Simulation summary

formula & space group & functional & result \\
\hline
CoGe₂ & Fm3̄m, No. 225 & r2SCAN & NN Co–Ge separation 2.43 angstrom \\
GaAl₂N₃ & Cc, No. 9 & r2SCAN & NN Al–N separation 1.88 angstrom; NN Ga–N separation 1.95 angstrom \\
AgCrTiS4 & Cm & r2SCAN & NN Ti–S separation 2.36 angstrom; NN Cr–S separation 2.40 angstrom; NN Ag–S separation 2.65 angstrom \\
LiGe & I4₁/a, No. 88 & r2SCAN & nearest-neighbour Ge–Ge distance 2.54 angstrom; NN Li–Ge separation 2.66 angstrom \\